crystal & space group & method & result \\
\hline
Ti2Pd6Cu & Fmmm & DFT (r2SCAN) & Cu quadrupolar coupling constant C$_Q$ (absolute value) 12.6 MHz; highest pure quadrupole resonance frequency of copper 7.23 MHz \\
Cs2HgH2Br6 & C2/m & r2SCAN+rVV10 & H quadrupolar coupling constant C$_Q$ (absolute value) 0.116 MHz; highest pure quadrupole resonance frequency of hydrogen 0.088 MHz \\
La$_2$ScPd$_4$Si$_3$ & P$\bar{4}$m2 & DFT (r2SCAN) & Sc quadrupolar coupling constant C$_Q$ (absolute value) 24.2 MHz; highest pure quadrupole resonance frequency of scandium 5.18 MHz \\
CuPt-ordered GaAlAs2 & R3m & DFT (r2SCAN) & Al quadrupolar coupling constant C$_Q$ (absolute value) 0.107 MHz; highest pure quadrupole resonance frequency of aluminum 0.032 MHz \\
Mg$_2$MnNbO$_6$ & P1 & r2SCAN+U & Nb quadrupolar coupling constant C$_Q$ (absolute value) 71.1 MHz; highest pure quadrupole resonance frequency of niobium 11.8 MHz \\
La$_2$Cu(SeO$_3$)$_4$ & P2$_1$/c & r2SCAN+U & Cu quadrupolar coupling constant C$_Q$ (absolute value) 45.4 MHz; highest pure quadrupole resonance frequency of copper 22.8 MHz \\
Sc$_3$S$_2$ & R$\bar{3}$c & DFT (r2SCAN) & S quadrupolar coupling constant C$_Q$ (absolute value) 1.94 MHz; highest pure quadrupole resonance frequency of sulfur 0.970 MHz \\
BaRhZnGa$_2$ & P4/mmm & DFT (r2SCAN) & Ga quadrupolar coupling constant C$_Q$ (absolute value) 78.3 MHz; highest pure quadrupole resonance frequency of gallium 39.2 MHz \\